{"compound": "GaHYb", "space_group": "Cmcm", "method": "DFT-r2SCAN", "volume of the unit cell (Z = 4) [Å³]": 190.9}
{"compound": "CoSi2", "space_group": "C2/m", "method": "PET-OMat-S (machine-learned potential)", "unit cell volume (12 atoms) [Å³]": 152.4}
{"compound": "Tl2S", "space_group": "P-3m1", "method": "PET-OMAD-S (machine-learned potential)", "cell volume V [Å³]": 87.85, "number of atoms in the cell": 3}
{"compound": "AlCSc3", "space_group": "P63/mmc", "method": "HSE12", "unit cell volume (Z = 2) [Å³]": 188.5}
{"compound": "P2Se3", "space_group": "P-3m1", "method": "rev-vdW-DF2", "unit cell volume (5 atoms) [Å³]": 108.3, "volume per atom [Å³]": 21.66}
{"compound": "B3TaTiV", "space_group": "Imm2", "method": "rev-vdW-DF2", "conventional cell volume (12 atoms) [Å³]": 133.0}
{"compound": "F6MgMo", "space_group": "R-3", "method": "DFT-PBEsol", "cell volume V (hexagonal axes, 24 atoms) [Å³]": 363.5, "volume per atom [Å³]": 15.15}
{"compound": "wurtzite MgTe", "method": "DFT-PBEsol", "volume of the conventional unit cell [Å³]": 133.7, "number of atoms in the cell": 4}
{"compound": "cubic perovskite Cl3CsSn", "method": "DFT-r2SCAN", "unit cell volume (5 atoms) [Å³]": 172.4}
{"compound": "Li2PbCeCl8", "space_group": "P-1", "method": "r2SCAN+rVV10", "unit cell volume [Å³]": 323.6, "number of atoms in the cell": 12}
{"compound": "LiNiVO4", "space_group": "Pnma", "method": "r2SCAN+U", "cell volume V (28 atoms) [Å³]": 294.8}
{"compound": "AlAsBGaInSb3", "space_group": "Pm", "method": "PET-MAD-S 1.6 (machine-learned potential)", "unit cell volume [Å³]": 206.6, "number of formula units Z": 1}
{"compound": "V2Au2Al3Ga", "space_group": "Fmmm", "method": "DFT-PBEsol", "volume of the unit cell [Å³]": 471.2, "number of formula units Z": 4, "volume per atom [Å³]": 14.72}
{"compound": "half-Heusler CoMnSb", "method": "DFT-r2SCAN", "unit cell volume [Å³]": 199.7, "number of atoms in the cell": 12}
{"compound": "GaTeY2", "space_group": "Cmcm", "method": "DFT-r2SCAN", "conventional cell volume (Z = 4) [Å³]": 424.6, "volume per atom [Å³]": 26.54}
{"compound": "Cs2I", "space_group": "Pnma", "method": "DFT-PBE", "volume of the conventional unit cell (Z = 4) [Å³]": 981.2, "volume per atom [Å³]": 81.77}